| formula | symmetry | functional | result |
|---|---|---|---|
| ditantalum pentoxide (Ta2O5) | Cmmm | GGA-PBEsol | unit cell volume 193.5 Å³; number of atoms in the cell 14 |
| La3AgSnS7 | P63 | r2SCAN+rVV10 | unit cell volume (Z = 2) 566.4 Å³ |
| SnF3 | R-3 | r²SCAN | unit cell volume (hexagonal axes) 407.5 Å³; number of formula units Z 6 |
| Ti2Ta3Al3 | Pmmm | r²SCAN | unit cell volume (8 atoms) 133.7 Å³ |
| Cs2TlBr3 | Immm | PET-OMAD-S (machine-learned potential) | unit cell volume (Z = 2) 508.4 Å³ |
| Cs3Ta6Sn2Sb8 | R-3m | r2SCAN+rVV10 | unit cell volume (hexagonal axes, Z = 3) 1699 Å³ |
| diamond cubic elemental tin | - | SevenNet-0 (machine-learned potential) | unit cell volume 293.1 Å³; number of atoms in the cell 8; volume per atom 36.64 Å³ |
| Tl2Ga2SSe3 | R3m | rVV10 | unit cell volume (hexagonal axes, 24 atoms) 667.5 Å³ |
| V6MoMn | P4/mmm | r²SCAN | unit cell volume 104.6 Å³; number of atoms in the cell 8; volume per atom 13.07 Å³ |
| beta-mercury(II) sulfide | - | optPBE-vdW | unit cell volume 219.6 Å³; number of formula units Z 4 |
| Ta4WTiC6 | P3m1 | GGA-PBE | unit cell volume (12 atoms) 131.0 Å³ |
| CsNaCd2S3 | R3m | HSE | unit cell volume (hexagonal axes) 578.8 Å³; number of formula units Z 3 |